Calculations on RhPdAs in No. 189 with r2SCAN meta-GGA yield a volume of the unit cell of 134.0 Å³ and a number of atoms in the cell of 9.
With PET-OMAD-S (machine-learned potential), we obtain for Sc₃ZrSn₂ in No. 115 a volume of the unit cell of 137.2 Å³ and a number of atoms in the cell of 6.
Calculations on Mg₂AlGa₃Ge₂N₈ in No. 8 with PET-OMAD-S (machine-learned potential) yield a volume of the unit cell (32 atoms) of 369.8 Å³.
With DFT (PBEsol), we obtain for Rb₂O₄ICl in No. 12 a volume of the unit cell (32 atoms) of 659.7 Å³ and a volume per atom of 20.61 Å³.